CoAl(110) coating on orthorhombic perovskite-type LaScO₃(100) by r2SCAN+rVV10 -> equilibrium interfacial distance d0 2.05 Å
Pb(111) coating on zircon-type YVO₄(100) by r2SCAN+rVV10 -> equilibrium interfacial distance d0 2.57 Å
Pt(111) coating on Hf-terminated orthorhombic perovskite-type SrHfO₃(010) by r2SCAN+rVV10 -> equilibrium interfacial distance d0 2.18 Å
Au(111) on Sr-ended SrHfO3(101) (orthorhombic perovskite structure) by r2SCAN+rVV10 -> equilibrium interfacial distance d0 2.57 Å
Au(111) coating on X2 oxyorthosilicate-type Y₂SiO₅(1̄11) by r2SCAN+rVV10 -> equilibrium interfacial distance d0 2.23 Å
Au(001) coating on Li-terminated γ-LiAlO2-type LiAlO₂(101) by r2SCAN+rVV10 -> equilibrium interfacial distance d0 0.81 Å
Pt₃Sn(111) coating on Si₃N₄(101̄0) (β-silicon nitride type) by r2SCAN+rVV10 -> equilibrium interfacial distance d0 1.94 Å
Ag(111) coating on TiO₂(110) (rutile type) by r2SCAN+rVV10 -> equilibrium interfacial distance d0 2.02 Å
In(101) coating on berlinite-type GaPO₄(011̄2) by r2SCAN+rVV10 -> equilibrium interfacial distance d0 2.59 Å
Ir(001) coating on fluorite-type ThO₂(110) by r2SCAN+rVV10 -> equilibrium interfacial distance d0 2.26 Å
monolayer GeSe on NbN(100) by r2SCAN+rVV10 (remark: the sheet didn't stay whole) -> monolayer–substrate separation 2.73 Å, contact work function 3.18 eV
Ru(0001) coating on rock salt-type HfC(110) by r2SCAN+rVV10 -> equilibrium interfacial distance d0 1.64 Å